r²SCAN gives Pt3Rh3V2 in P-6m2, hexagonal a states at the Fermi level per eV per atom of its element (V 3d) of 0.81, a states at the Fermi level per eV per atom of its element (Rh 4d) of 0.91 and a states at the Fermi level per eV per atom of its element (Pt 5d) of 0.65.

r²SCAN gives La2Nb2O5Se2 in I4/mmm a states at the Fermi level per eV per atom of its element (La 5d) of 0.050, a states at the Fermi level per eV per atom of its element (La 4f) of 0.046, a states at the Fermi level per eV per atom of its element (Nb 4d) of 0.79, a states at the Fermi level per eV per atom of its element (O 2p) of 0.052 and a states at the Fermi level per eV per atom of its element (Se 4p) of 0.014.

r²SCAN gives Cr4Al13Ge4 in F-43m a states at the Fermi level per eV per atom of its element (Cr 3d) of 0.44, a states at the Fermi level per eV per atom of its element (Al 3p) of 0.090, a states at the Fermi level per eV per atom of its element (Ge 4s) of 0.018 and a states at the Fermi level per eV per atom of its element (Ge 4p) of 0.073.

r²SCAN predicts that inverse Heusler AlMn2Ni has a states at the Fermi level per eV per atom of its element (Mn 3d) of 0.50, a states at the Fermi level per eV per atom of its element (Ni 3d) of 0.50 and a states at the Fermi level per eV per atom of its element (Al 3p) of 0.24.